Computed values

crystal  symmetry  functional  asymptotic Curie temperature [K]
Cs2Co3F8  C2/m  r²SCAN+U  3.6
Y5Pd2In  I4/mcm, tetragonal  r2SCAN meta-GGA  15